| formula | symmetry | functional | remark | result |
|---|---|---|---|---|
| TlAsO2 | Cc, No. 9 | r²SCAN | - | formation energy per atom -1.15 eV per atom |
| Sr3Ti2O7(001) with a RuAl(110) overlayer | - | r2SCAN+rVV10 with HSE06 band edges | this method failed a lab check: a barrier's change between two metals on one substrate | electron Schottky barrier 0.63 eV; hole Schottky barrier 2.82 eV |